{"formula": "tetragonal As3BiCu4Sr2", "sg": "P-4m2", "xc": "r2SCAN", "average Bader volume per Sr atom [Å3]": 18.6, "average Bader volume per Cu atom [Å3]": 15.5, "average Bader volume per Bi atom [Å3]": 27.0, "average Bader volume per As atom [Å3]": 24.8}
{"formula": "monoclinic Sc2Te4V", "sg": "Cm", "xc": "r2SCAN+rVV10", "average Bader volume per Sc atom [Å3]": 11.7, "average Bader volume per V atom [Å3]": 13.4, "average Bader volume per Te atom [Å3]": 38.8}
{"formula": "orthorhombic InPt4Ti", "sg": "Cmcm", "xc": "r2SCAN", "average Bader volume per Ti atom [Å3]": 9.1, "average Bader volume per Pt atom [Å3]": 18.7, "average Bader volume per In atom [Å3]": 17.0}
{"formula": "rhombohedral Ge3SSe4Y8", "sg": "R-3m", "xc": "r2SCAN", "average Bader volume per Y atom [Å3]": 16.0, "average Bader volume per Ge atom [Å3]": 34.0, "average Bader volume per Se atom [Å3]": 32.9, "average Bader volume per S atom [Å3]": 29.3}
{"formula": "cubic CNb3Zn3", "sg": "Fd-3m", "xc": "r2SCAN", "average Bader volume per Nb atom [Å3]": 14.8, "average Bader volume per Zn atom [Å3]": 14.9, "average Bader volume per C atom [Å3]": 11.3}
{"formula": "trigonal FeIrO6Sn", "sg": "P-31c", "xc": "r2SCAN+U", "average Bader volume per Fe atom [Å3]": 8.1, "average Bader volume per Sn atom [Å3]": 9.9, "average Bader volume per Ir atom [Å3]": 11.2, "average Bader volume per O atom [Å3]": 11.7}
{"formula": "rhombohedral Ag2Al7La3", "sg": "R-3m", "xc": "r2SCAN", "average Bader volume per La atom [Å3]": 23.4, "average Bader volume per Ag atom [Å3]": 24.5, "average Bader volume per Al atom [Å3]": 19.2}
{"formula": "Cs3Rb2OsO6", "sg": "C2/m", "xc": "r2SCAN", "average Bader volume per Cs atom [Å3]": 32.4, "average Bader volume per Rb atom [Å3]": 24.5, "average Bader volume per Os atom [Å3]": 9.8, "average Bader volume per O atom [Å3]": 15.1}